{"compound": "P4/mmm BaNb7O9 (001)/I4_1/amd Mo2N (001)", "method": "r2SCAN+rVV10", "work of separation W_sep [J m⁻²]": 3.05, "d_min (film–substrate) [Å]": 2.10, "contact potential across the interface [eV]": -0.590}
{"compound": "Cu3 Ga3 Ti2", "space_group": "Pmmm", "method": "r²SCAN", "mean atoms-in-molecules (AIM) basin volume for Ti [Å3]": 10.4, "mean atoms-in-molecules (AIM) basin volume for Cu [Å3]": 14.3, "mean atoms-in-molecules (AIM) basin volume for Ga [Å3]": 16.1}
{"compound": "non-crystalline hafnium aluminum oxide (Al/(Hf+Al) = 0.43)", "method": "r2SCAN+rVV10", "remark": "a learned potential made the glass", "average Born dynamical charge of aluminum [e]": 3.00, "average Born dynamical charge of hafnium [e]": 4.79, "average Born dynamical charge of oxygen [e]": -2.26}
{"compound": "As1 Hg1 Sb1 Sr2", "space_group": "Cmc2_1", "system": "+0.5% isotropic strain within the (001) plane", "method": "HSE06", "computed VBM–CBM gap [eV]": 0.5}